crystal	space group	theory	total spin moment per formula unit [μB]
Cs₃BaF₅	P6̄m2	r2SCAN	0.00